According to PET-MAD-S 1.6 (machine-learned potential), tetragonal intermetallic WIr8 [I4/mmm] has a conventional cell volume of 260.1 Å³ and a number of atoms in the cell of 18.

According to HSEsol, Pd3FeZn2 [P4/mmm] has a conventional cell volume (Z = 1) of 82.82 Å³.